First-principles data

- CaO4Cl2, neutral O vacancy in a sheet, 28-atom cell: hybrid DFT (HSE06) (remark: doubtful) ionization energy 5.63 eV
- Cu<sub>2</sub>KNbSe<sub>4</sub> (Ama2): r²SCAN and r²SCAN+rVV10 highest polar longitudinal frequency 339 cm-1
- Gd<sub>3</sub>O<sub>6</sub>Sc (R-3): DFT (r2SCAN) (remark: without LO-TO splitting) highest zone-center phonon 616 cm⁻¹
- ordered Ag<sub>2</sub>AuTa<sub>0.5</sub>Nb<sub>0.5</sub>S<sub>4</sub> (P-4m2), -2% (001) biaxial strain: SevenNet-0+D3(BJ) (machine-learned potential) lowest optical phonon at the zone centre (negative if imaginary) -42.38 cm⁻¹